La₂CuSbS₅ (Ima2) by DFT (PBEsol) => cell volume V 739.5 Å³, number of atoms in the cell 36
NbTeS4 (P-1) by vdW-DF3-opt2 => cell volume V (24 atoms) 556.8 Å³
Ca₂Ta₂O₇ (Fd3̄m) by PET-OMat-S (machine-learned potential) => cell volume V (Z = 8) 1168 Å³
Mg₃Hf₃Zr (P6₃/m) by r²SCAN+SOC => cell volume V (Z = 2) 309.4 Å³
Ca2Y4PtAu5 (I4/mmm) by DFT (PBEsol) => cell volume V 534.6 Å³, number of atoms in the cell 24
Ti₂(CN₂)N₂ (P3̄m1) by r2SCAN meta-GGA => cell volume V 73.36 Å³, number of formula units Z 1
TlAsO3 (R-3) by r2SCAN meta-GGA => cell volume V (hexagonal axes, Z = 18) 1663 Å³
Pa₂Sn₄O₉ (P1) by r2SCAN meta-GGA => cell volume V (15 atoms) 245.4 Å³
SrNi₂Fe(PO₄)₃ (Imma) by r²SCAN+U => cell volume V (76 atoms) 892.2 Å³
Ti4NbC4 (I4/m) by r2SCAN meta-GGA => cell volume V 206.8 Å³, number of atoms in the cell 18
TiWTaC₃ (P3m1) by SevenNet-l3i5 (machine-learned potential) => cell volume V 63.95 Å³, number of formula units Z 1, volume per atom 10.66 Å³
InGaO3 (P63/mmc) by DFT (PBE) => cell volume V (Z = 2) 120.1 Å³
millerite (NiS) (R3m) by OFR2 => cell volume V (hexagonal axes) 242.5 Å³, number of atoms in the cell 18
UBrF₂ (Cmcm) by r²SCAN+U => cell volume V (16 atoms) 317.6 Å³
GaP (R3̄m) by GFN1-xTB (tight binding) => cell volume V (hexagonal axes) 282.7 Å³, number of formula units Z 6
K₆Na₆BiSb₃ (Cm) by DFT (PBEsol) => cell volume V 1130 Å³, number of formula units Z 2
AlGaN₂ (Pmc2₁) by DFT (PBEsol) => cell volume V 87.29 Å³, number of formula units Z 2, volume per atom 10.91 Å³
cubic ZrPt₃ by r²SCAN+rVV10 => cell volume V (Z = 1) 64.73 Å³, volume per atom 16.18 Å³
Sc₂VZn (P4/mmm) by r²SCAN+rVV10 (remark: not the ground state; doubtful) => cell volume V 72.73 Å³, number of formula units Z 1
LiMgInO₃ (Imm2) by HSE06 hybrid DFT => cell volume V 122.4 Å³, number of formula units Z 2
TiB (Pnma) by DFT (PBEsol) => cell volume V 83.22 Å³, number of atoms in the cell 8
Pd₄Au₃Al (I4/mmm) by r2SCAN meta-GGA => cell volume V 250.9 Å³, number of atoms in the cell 16
LiAgAl₂Te₄ (I4̄) by HSEsol => cell volume V (16 atoms) 470.7 Å³
CoPt₅ (Amm2) by r2SCAN meta-GGA => cell volume V (12 atoms) 179.1 Å³